Nb4TaSc (P-1, #2) by r²SCAN => unscreened plasma frequency 4.79 eV, RMS Fermi velocity 3.77 ×10⁵ m/s, ρλ 8.60 ×10⁻¹⁶ Ω m², plasma frequency along the direction where it is lowest 3.80 eV, Drude plasma energy (maximum over directions) 5.79 eV, resistivity scaling figure of merit ρλ for the best axis 6.20 ×10⁻¹⁶ Ω m²
BiIn2Hg (Fm-3m, #225) by r2SCAN+rVV10 => ε″ (interband, 3 eV) 16, ε″ (interband, 5 eV) 2.0